r2SCAN+SOC gives Bi2Se2S (#166) (remark: The undoped crystal's own electrons and holes change the coefficient by 10 μV/K or more up to 10¹⁸ per cm³ at 300 K, up to 10¹⁹ at 600 K and up to 10²⁰ at 900 K, and the second set's often at heavier doping and lower temperature too. Those values, of which some even have their sign reversed, hang on the gap, and on giving electrons and holes the same relaxation time. r2SCAN usually makes a gap too narrow. HSE06 gives these bands a gap of 0.13 eV) an intrinsic S at T = 300 K (DOS scattering model) of -35 μV/K, an intrinsic S at T = 600 K (DOS scattering model) of -44 μV/K and an intrinsic S at T = 900 K (DOS scattering model) of -47 μV/K.

r2SCAN+SOC gives Ag2ZnSiO4 (I-4) (remark: The undoped crystal's own electrons and holes change the coefficient by 10 μV/K or more up to 10¹⁸ per cm³ at 600 K and up to 10¹⁹ at 900 K, and the second set's often at heavier doping and lower temperature too. Those values, of which some even have their sign reversed, hang on the gap, and on giving electrons and holes the same relaxation time. r2SCAN usually makes a gap too narrow. HSE06 gives these bands a gap of 2.06 eV) an intrinsic S at T = 600 K (DOS scattering model) of -656 μV/K and an intrinsic S at T = 900 K (DOS scattering model) of -419 μV/K.

r2SCAN+SOC predicts that D024 HfPd3 (remark: The undoped crystal's own electrons and holes change the coefficient by 10 μV/K or more up to 10²¹ per cm³ at 300 K, up to 10²¹ at 600 K and up to 10²¹ at 900 K, and the second set's often at heavier doping and lower temperature too. Those values hang on the overlap, and on giving electrons and holes the same relaxation time. HSE06 gives these bands no gap) has an intrinsic S at T = 300 K (DOS scattering model) of 14 μV/K, an intrinsic S at T = 600 K (DOS scattering model) of 21 μV/K and an intrinsic S at T = 900 K (DOS scattering model) of 31 μV/K.

r2SCAN+SOC gives EuGe2-type BaSi2 (remark: The undoped crystal's own electrons and holes change the coefficient by 10 μV/K or more up to 10²¹ per cm³ at 300 K, up to 10²¹ at 600 K and up to 10²¹ at 900 K, and the second set's often at heavier doping and lower temperature too. Those values, of which some even have their sign reversed, hang on the overlap, and on giving electrons and holes the same relaxation time. r2SCAN can close a real gap. HSE06 gives these bands no gap) an intrinsic S at T = 300 K (DOS scattering model) of -5 μV/K, an intrinsic S at T = 600 K (DOS scattering model) of -14 μV/K and an intrinsic S at T = 900 K (DOS scattering model) of -22 μV/K.

r2SCAN+SOC predicts that SrCaMgSbP (#36) (remark: The undoped crystal's own electrons and holes change the coefficient by 10 μV/K or more up to 10¹⁸ per cm³ at 900 K, and the second set's often at heavier doping and lower temperature too. Those values hang on the gap, and on giving electrons and holes the same relaxation time. r2SCAN usually makes a gap too narrow. HSE06 gives these bands a gap of 1.39 eV) has an intrinsic S at T = 600 K (DOS scattering model) of -718 μV/K and an intrinsic S at T = 900 K (DOS scattering model) of -498 μV/K.

r2SCAN+SOC gives monoclinic LaS2 (remark: The undoped crystal's own electrons and holes change the coefficient by 10 μV/K or more up to 10¹⁸ per cm³ at 900 K, and the second set's often at heavier doping and lower temperature too. Those values hang on the gap, and on giving electrons and holes the same relaxation time. r2SCAN usually makes a gap too narrow. HSE06 gives these bands a gap of 1.33 eV) an intrinsic S at T = 600 K (DOS scattering model) of -695 μV/K and an intrinsic S at T = 900 K (DOS scattering model) of -467 μV/K.

r2SCAN+SOC predicts that Ba2Sr2Bi2S (I4/mmm) (remark: The undoped crystal's own electrons and holes change the coefficient by 10 μV/K or more up to 10¹⁸ per cm³ at 600 K and up to 10¹⁹ at 900 K, and the second set's often at heavier doping and lower temperature too. Those values hang on the gap, and on giving electrons and holes the same relaxation time. r2SCAN usually makes a gap too narrow) has an intrinsic S at T = 300 K (DOS scattering model) of -523 μV/K, an intrinsic S at T = 600 K (DOS scattering model) of -296 μV/K and an intrinsic S at T = 900 K (DOS scattering model) of -203 μV/K.

r2SCAN+SOC gives ThSiSe (I4/mmm) (remark: The undoped crystal's own electrons and holes change the coefficient by 10 μV/K or more up to 10²⁰ per cm³ at 300 K, up to 10²¹ at 600 K and up to 10²¹ at 900 K, and the second set's often at heavier doping and lower temperature too. Those values hang on the overlap, and on giving electrons and holes the same relaxation time. r2SCAN can close a real gap. HSE06 gives these bands no gap) an intrinsic S at T = 600 K (DOS scattering model) of 28 μV/K and an intrinsic S at T = 900 K (DOS scattering model) of 26 μV/K.

r2SCAN+SOC predicts that RhV3O9 (#15) (remark: The undoped crystal's own electrons and holes change the coefficient by 10 μV/K or more up to 10¹⁹ per cm³ at 900 K, and the second set's often at heavier doping and lower temperature too. Those values, of which some even have their sign reversed, hang on the gap, and on giving electrons and holes the same relaxation time. r2SCAN usually makes a gap too narrow. HSE06 gives these bands a gap of 2.19 eV) has an intrinsic S at T = 600 K (DOS scattering model) of -760 μV/K and an intrinsic S at T = 900 K (DOS scattering model) of -504 μV/K.

HSE06+SOC predicts that In2GeSe (#122) has an intrinsic S at T = 300 K (DOS scattering model) of -666 μV/K, an intrinsic S at T = 600 K (DOS scattering model) of -288 μV/K and an intrinsic S at T = 900 K (DOS scattering model) of -170 μV/K.

r2SCAN+SOC predicts that SrInAs (#62) (remark: The undoped crystal's own electrons and holes change the coefficient by 10 μV/K or more up to 10²⁰ per cm³ at 300 K, up to 10²⁰ at 600 K and up to 10²⁰ at 900 K, and the second set's often at heavier doping and lower temperature too. Those values, of which some even have their sign reversed, hang on the overlap, and on giving electrons and holes the same relaxation time. r2SCAN can close a real gap. HSE06 gives these bands no gap) has an intrinsic S at T = 300 K (DOS scattering model) of 9 μV/K, an intrinsic S at T = 600 K (DOS scattering model) of 41 μV/K and an intrinsic S at T = 900 K (DOS scattering model) of 62 μV/K.

r2SCAN+SOC gives GeAs4Te7 (#164) (remark: The undoped crystal's own electrons and holes change the coefficient by 10 μV/K or more up to 10¹⁸ per cm³ at 300 K, up to 10¹⁹ at 600 K and up to 10²⁰ at 900 K, and the second set's often at heavier doping and lower temperature too. Those values, of which some even have their sign reversed, hang on the gap, and on giving electrons and holes the same relaxation time. r2SCAN usually makes a gap too narrow) an intrinsic S at T = 300 K (DOS scattering model) of -147 μV/K.